DFT results

| Compound | Symmetry | Method | Result |
|---|---|---|---|
| AgICl2 | Ibam | r²SCAN+D4 | cell volume V 497.4 Å³; number of atoms in the cell 16 |
| In2AlSe4 | I-42m | r²SCAN+rVV10 | cell volume V 396.8 Å³; number of formula units Z 2; volume per atom 28.34 Å³ |
| K2TaO3F | I4mm | r²SCAN+rVV10 | cell volume V 210.7 Å³; number of formula units Z 2; volume per atom 15.05 Å³ |
| BaRhNiGa2 | I-4m2 | rVV10 | cell volume V (10 atoms) 211.7 Å³; volume per atom 21.17 Å³ |
| Ta3Nb2C5 | C2/m | PBE | cell volume V (20 atoms) 224.9 Å³; volume per atom 11.24 Å³ |
| P2Se2S | Cm | vdW-DF3-opt2 | cell volume V 248.2 Å³; number of formula units Z 2; volume per atom 24.82 Å³ |
| cotunnite-type SrH2 | Pnma | PBE0 | cell volume V (12 atoms) 177.7 Å³ |
| ruthenium diselenide | Pnnm | PET-OMat-S+D3(BJ) (machine-learned potential) | cell volume V 108.9 Å³; number of formula units Z 2 |
| Al5Si | P-62m | r2SCAN | cell volume V (6 atoms) 93.56 Å³ |
| Al4GaLa3O12 | Cm | MACE-MPA-0+D3(BJ) (machine-learned potential) | cell volume V (40 atoms) 529.1 Å³ |
| PbZnAg2S4 | I-4 | r²SCAN+SOC | cell volume V (Z = 2) 378.5 Å³ |
| Y2InScN4 | C2/m | HSE06 | cell volume V 211.0 Å³; number of formula units Z 2 |
| ZrHf4S8Te2 | C2/m | rev-vdW-DF2 | cell volume V 735.0 Å³; number of formula units Z 2 |
| Al2Ga4P3As3 | Cm | GFN1-xTB (tight binding) | cell volume V 541.2 Å³; number of atoms in the cell 24; volume per atom 22.55 Å³ |
| RhLaGe | P4/nmm | vdW-DF3-opt1 | cell volume V (6 atoms) 127.6 Å³; volume per atom 21.27 Å³ |
| Nb2Mg3O8 | R-3m | HSE06 | cell volume V (hexagonal axes, Z = 3) 465.2 Å³; volume per atom 11.93 Å³ |
| CrKRbCsF6 | F-43m | MACE-MPA-0 (machine-learned potential) | cell volume V 768.2 Å³; number of formula units Z 4 |
| double perovskite LuBa2SbO6 | - | r2SCAN | cell volume V (Z = 4) 585.2 Å³ |
| AgIn2AlF6 | Fm-3m | rMS-RPBEl | cell volume V 657.2 Å³; number of atoms in the cell 40 |
| HgGaAlTe2SSe | P1 | r2SCAN | cell volume V (Z = 1) 201.1 Å³ |
| Mg3S2Te | P3m1 | r2SCAN | cell volume V 156.2 Å³; number of formula units Z 1 |
| hexagonal lanthanum(III) chloride | - | PBE | cell volume V 219.5 Å³; number of formula units Z 2; volume per atom 27.43 Å³ |
| RhMg2Si2 | C2/m | r2SCAN | cell volume V 333.6 Å³; number of atoms in the cell 20 |
| TaGe | Fm-3m | PET-OMAD-S (machine-learned potential) | cell volume V 140.2 Å³; number of atoms in the cell 8 |